Computed values

VMo2 [P2_1/m] / PET-OMat-S (machine-learned potential) / unit cell volume 89.88 Å³ / number of atoms in the cell 6
Sc2GeSe4 [Fd-3m] / PET-MAD-S 1.6 (machine-learned potential) / cell volume V 1442 Å³ / number of formula units Z 8
InGa2Sb3 [P3m1] / PET-OMAD-S (machine-learned potential) / volume of the unit cell 183.1 Å³ / number of atoms in the cell 6
Cs4CdSc2Cl12 [R-3m] / DFT (r2SCAN) / unit cell volume (hexagonal axes, Z = 3) 1704 Å³
Cs2HF [R-3m] / PET-OMAD-S+D3(BJ) (machine-learned potential) / volume of the unit cell (hexagonal axes) 320.4 Å³ / number of formula units Z 3
mullite-type Bi2Fe4O9 / AM05 / unit cell volume (30 atoms) 400.5 Å³
Na2AgAuTe2 [P-6m2] / r²SCAN+rVV10 / cell volume 154.1 Å³ / number of formula units Z 1
L21 MnCo2As / DFT (r2SCAN) / volume of the conventional unit cell 188.8 Å³ / number of atoms in the cell 16
BaSrNH [R-3m] / r²SCAN+rVV10 / conventional cell volume (hexagonal axes, Z = 6) 507.4 Å³ / volume per atom 21.14 Å³
Zr4GaPN2 [P-6m2] / DFT (PBEsol) / unit cell volume 122.4 Å³ / number of atoms in the cell 8
TiVO4 [Pmc2_1] / DFT (PBEsol) / unit cell volume (Z = 2) 191.0 Å³ / volume per atom 15.91 Å³
Mg3PSb [Cmme] / PBE+D3(BJ) / unit cell volume (Z = 4) 474.3 Å³
CrOsO4 [P21212] / DFT (r2SCAN) / unit cell volume (12 atoms) 122.2 Å³
Ti2PdZn [P4/mmm] / DFT (PBE) / unit-cell volume (Z = 1) 63.08 Å³
CuGa [P-6m2] / DFT (PBEsol) / conventional cell volume (2 atoms) 26.82 Å³ / volume per atom 13.41 Å³
Bi4GeS4 [P-3m1] / r²SCAN+D4 / unit cell volume (Z = 1) 244.0 Å³